First-principles data

CuCr3(PO4)4 in Pm | r²SCAN+U | C11 171 GPa | C12 32.3 GPa | C13 57.4 GPa | C22 180 GPa | C23 23.2 GPa | C33 182 GPa